Calculated properties

| Formula | Symmetry | Functional | Result |
|---|---|---|---|
| monoclinic Fe-Pt-Ni compound FePt₂Ni₆ | C2/m, no. 12 | GGA-PBEsol | cell volume V 209.7 Å³; number of formula units Z 2 |
| cubic BaPbHf₂O₆ (barium lead hafnium oxide) | Fm-3m, no. 225 | r2SCAN+rVV10 | cell volume V (40 atoms) 568.8 Å³ |
| cubic Mg₃CTe | Pm-3m, no. 221 | DFT-LDA | cell volume V 86.25 Å³; number of formula units Z 1 |
| tetragonal SnGe₃ (tin germanide) | P-4m2, no. 115 | GGA-PBEsol | cell volume V 102.8 Å³; number of formula units Z 1; volume per atom 25.69 Å³ |
| tetragonal CsKNO₈I | I-4m2, no. 119 | PET-MAD-S 1.6 (machine-learned potential) | cell volume V 441.1 Å³; number of formula units Z 2 |
| orthorhombic La₄CdNiO₄ (lanthanum cadmium nickel oxide) | Cmmm, no. 65 | r2SCAN+rVV10 | cell volume V (Z = 2) 428.5 Å³; volume per atom 21.42 Å³ |
| monoclinic Al₂Se₅ (aluminum selenide) | C2/m, no. 12 | SevenNet-0+D3(BJ) (machine-learned potential) | cell volume V 347.7 Å³; number of formula units Z 2 |
| Sr3Ag4Sn7 | C2/m | r2SCAN meta-GGA | cell volume V (Z = 2) 733.0 Å³; volume per atom 26.18 Å³ |
| orthorhombic Ga₂AsN | Pmc2₁, no. 26 | PET-OMat-S (machine-learned potential) | cell volume V (8 atoms) 136.2 Å³ |
| TaNbP2 | Imm2 | PET-MAD-S 1.6 (machine-learned potential) | cell volume V (8 atoms) 126.8 Å³ |
| orthorhombic W-Ru-Al compound WRu₂Al₆ | Fmmm, no. 69 | r2SCAN meta-GGA | cell volume V 512.8 Å³; number of atoms in the cell 36 |
| GePb8C | R3m | GGA-PBEsol | cell volume V (hexagonal axes, 30 atoms) 1027 Å³ |
| trigonal BiMg₂InTe₂ (bismuth magnesium indium telluride) | P3m1, no. 156 | r2SCAN+rVV10 | cell volume V (6 atoms) 209.9 Å³; volume per atom 34.99 Å³ |
| tetragonal Cr₂CoAl₂Si₄ (chromium cobalt aluminum silicide) | I4/mmm, no. 139 | r2SCAN meta-GGA | cell volume V (18 atoms) 216.7 Å³; volume per atom 12.04 Å³ |
| orthorhombic BaPbTi₂O₆ (barium lead titanium oxide) | Amm2, no. 38 | MACE-MPA-0 (machine-learned potential) | cell volume V (20 atoms) 266.1 Å³; volume per atom 13.31 Å³ |
| monoclinic Ba₆Sn₂O (barium tin oxide) | P2₁/c, no. 14 | r2SCAN+rVV10 | cell volume V (Z = 2) 700.0 Å³; volume per atom 38.89 Å³ |
| monoclinic Cu₂CdSnSeS₃ | Cm, no. 8 | GGA-PBEsol | cell volume V (16 atoms) 343.5 Å³ |
| Y4SiTe3 | Cmmm | r2SCAN meta-GGA | cell volume V 456.3 Å³; number of formula units Z 2 |
| monoclinic Sc₃Ta₂N₆ (scandium tantalum nitride) | C2/m, no. 12 | GGA-PBEsol | cell volume V 251.2 Å³; number of atoms in the cell 22; volume per atom 11.42 Å³ |
| tetragonal RbGdSi(CN₂)₄ | I-4, no. 82 | r2SCAN+rVV10 | cell volume V 453.3 Å³; number of atoms in the cell 30 |
| orthorhombic yttrium fluoride | - | r2SCAN meta-GGA | cell volume V (Z = 4) 191.5 Å³ |
| hexagonal Co-Cu compound CoCu | P-6m2, no. 187 | PET-OMat-S (machine-learned potential) | cell volume V (Z = 1) 22.69 Å³; volume per atom 11.35 Å³ |
| tetragonal CdAg₂TiS₄ (cadmium silver titanium sulfide) | I-4, no. 82 | GGA-PBEsol | cell volume V 359.1 Å³; number of atoms in the cell 16 |
| trigonal Cu₂ScGaO₄ (copper scandium gallium oxide) | P312, no. 149 | MACE-MPA-0 (machine-learned potential) | cell volume V (Z = 3) 295.9 Å³ |
| monoclinic TaReSi₄ (tantalum rhenium silicide) | C2/m, no. 12 | GGA-PBE | cell volume V 166.6 Å³; number of formula units Z 2 |
| SiSe2 | P42/mnm | DFT-LDA | cell volume V 122.7 Å³; number of atoms in the cell 6; volume per atom 20.44 Å³ |
| orthorhombic Sc-Au-Ga compound ScAuGa | Pnma, no. 62 | r2SCAN meta-GGA | cell volume V (12 atoms) 220.0 Å³ |
| orthorhombic Ba-Au-In compound Ba₃AuIn | Fmmm, no. 69 | r2SCAN meta-GGA | cell volume V 1531 Å³; number of atoms in the cell 40; volume per atom 38.28 Å³ |
| KRb2Ag3O6 | P2/m | HSE06 hybrid DFT | cell volume V (Z = 1) 206.3 Å³ |
| tetragonal ordered In₀.₇₅Ga₀.₂₅As | P-4m2, no. 115 | GGA-PBEsol | cell volume V 214.6 Å³; number of atoms in the cell 8; volume per atom 26.83 Å³ |
| GdCuGe | P63/mmc | r2SCAN meta-GGA | cell volume V 117.3 Å³; number of formula units Z 2; volume per atom 19.55 Å³ |
| orthorhombic Lu₃VO₇ (lutetium vanadium oxide) | C222₁, no. 20 | PBE+U | cell volume V 537.2 Å³; number of formula units Z 4; volume per atom 12.21 Å³ |